Simulation summary

Within r2SCAN+rVV10, InS (#194) is found to have a S quadrupolar coupling magnitude of 7.46 MHz and a max. NQR freq. (S) of 3.73 MHz.